Calculated properties

LDA predicts that UCr2 (Fd-3m) has a formation enthalpy of 0.25 eV/atom.
r²SCAN predicts that YB6 (Pm-3m) has a DOS at the Fermi level of 0.11 per eV per atom.